Calculated properties

With PET-OMat-S (machine-learned potential), we obtain for ordered Sn0.2Ge0.8Te [Cm] a conventional cell volume (20 atoms) of 588.5 Å³.
With GGA-PBEsol, we obtain for KLaHfTiO6 [F-43m] a conventional cell volume of 505.9 Å³ and a number of atoms in the cell of 40.
Calculations on VPd5Cu4 [P4/mmm] with r²SCAN yield a conventional cell volume (10 atoms) of 134.8 Å³.
With GGA-PBEsol, we obtain for Y2Mg3Pd [P4/mmm] a conventional cell volume (6 atoms) of 141.5 Å³.
With r²SCAN, we obtain for Ba2TiSnO6 [Fm-3m] a conventional cell volume of 537.8 Å³, a number of atoms in the cell of 40 and a volume per atom of 13.44 Å³.
Calculations on HfVPt2 [Imma] with r²SCAN+SOC yield a conventional cell volume of 262.3 Å³, a number of atoms in the cell of 16 and a volume per atom of 16.40 Å³.
With r²SCAN, we obtain for AgRhS2 [Fd-3m] a conventional cell volume of 1082 Å³, a number of formula units Z of 16 and a volume per atom of 16.90 Å³.
With r²SCAN, we obtain for CoIn2SiO6 [R3] a conventional cell volume (hexagonal axes, Z = 3) of 316.6 Å³.
With PBE+D3(BJ), we obtain for Bi8Se3S [P3m1] a conventional cell volume of 357.4 Å³ and a number of atoms in the cell of 12.
Calculations on In8Pb2Sn [I4/mmm] with r²SCAN yield a conventional cell volume of 601.9 Å³ and a number of atoms in the cell of 22.
Calculations on YScNi [P21/m] with r²SCAN yield a conventional cell volume (18 atoms) of 381.1 Å³.
Calculations on Ge2SSe [P21/m] with rVV10 yield a conventional cell volume of 188.8 Å³, a number of formula units Z of 2 and a volume per atom of 23.60 Å³.
With r²SCAN, we obtain for LaHO2 [P21/m] a conventional cell volume of 107.0 Å³, a number of formula units Z of 2 and a volume per atom of 13.38 Å³.
Calculations on NaCa4B3N6 [R-3m] with r²SCAN yield a conventional cell volume (hexagonal axes) of 587.6 Å³ and a number of atoms in the cell of 42.
With r²SCAN, we obtain for Sc2SnO [Pnma] a conventional cell volume of 311.4 Å³ and a number of atoms in the cell of 16.
With SevenNet-l3i5 (machine-learned potential), we obtain for SrCaS2O8 [R-3] a conventional cell volume (hexagonal axes) of 483.7 Å³ and a number of formula units Z of 3.